Within r2SCAN, LiCuHfSe2S [Cmcm] is found to have a net moment per formula unit of 0.00 μB.

Within r2SCAN, Cu3PSe3S [Cm] is found to have a net moment per formula unit of 0.00 μB.

LaMnC2 [Amm2] was studied in r2SCAN, where its net moment per formula unit equals 2.33 μB.

CaMnFeNbN4 [P-421m] was studied in r2SCAN, where its net moment per formula unit equals 0.00 μB.

Within r2SCAN, Ca6FeN5 [C2] is found to have a net moment per formula unit of 0.00 μB.

PdRu7Ge4 [P-3m1] was studied in r2SCAN (remark: another spin order may be lower), where its net moment per formula unit equals 1.71 μB.

Within r²SCAN+rVV10, tetrafluoromethane [C2/c] is found to have a net moment per formula unit of 0.00 μB.

Within HSE06, Tl2MoBr5I [I4mm] (remark: another spin order may be lower) is found to have a net moment per formula unit of 2.00 μB.

Within HISS, CrCo3 [Pm-3m] is found to have a net moment per formula unit of 7.50 μB.

Within r2SCAN, Co2Pt2Ni5 [C2/m] is found to have a net moment per formula unit of 8.48 μB.

Th3Pd20Ge6 [Fm-3m] was studied in r2SCAN, where its net moment per formula unit equals 0.00 μB.

Cr2ZrGeTe6 [Fdd2] was studied in r²SCAN+rVV10, where its net moment per formula unit equals 6.0 μB.

ZnAuPS4 [I-4] was studied in r2SCAN, where its net moment per formula unit equals 0.00 μB.

Hf2AlB6 [P6/mmm] was studied in r2SCAN, where its net moment per formula unit equals 0.00 μB.

Within r²SCAN+rVV10, lithium strontium orthosilicate [P3121] is found to have a net moment per formula unit of 0.00 μB.

VAu5Ag2 [I4/mmm] was studied in PBEsol (remark: another spin order may be lower), where its net moment per formula unit equals 2.55 μB.

α-manganese arsenide [P63/mmc] was studied in PBEsol, where its net moment per formula unit equals 2.79 μB.

Mg3Au [Pm-3n] was studied in r2SCAN, where its net moment per formula unit equals 0.00 μB.

Within r²SCAN+U+rVV10, Cu5RhBr12 [C2/m] is found to have a net moment per formula unit of 4.00 μB.

Ruddlesden-Popper strontium orthotitanate [I4/mmm] was studied in r²SCAN+rVV10, where its net moment per formula unit equals 0.00 μB.

AlWCo4 [F-43m] was studied in PBEsol (remark: another spin order may be lower), where its net moment per formula unit equals 1.17 μB.

La2Cd3Sn [P3m1] was studied in PBEsol, where its net moment per formula unit equals 0.00 μB.

Sc2CrPt9 [P4/mmm] was studied in AM05+SOC (remark: another spin order may be lower), where its net moment per formula unit equals 2.31 μB.

VPtSi [F-43m] was studied in r2SCAN (remark: another spin order may be lower), where its net moment per formula unit equals 1.00 μB.

Within rev-vdW-DF2, Ag2FeVS4 [Amm2] (remark: not the ground state) is found to have a net moment per formula unit of 0.86 μB.

Within r2SCAN, Ho4Ga2AlSi2 [Amm2] (remark: 4f moments left out; the magnetic order is undecided) is found to have a net moment per formula unit of 0.07 μB.

Within r2SCAN, YCo2Sn2 [P21/m] is found to have a net moment per formula unit of 0.00 μB.